Simulation summary

| crystal | symmetry | functional | second-order elastic constant C46 [GPa] |
|---|---|---|---|
| monoclinic TiV5C4 | C2/m | r2SCAN meta-GGA | -42.7 |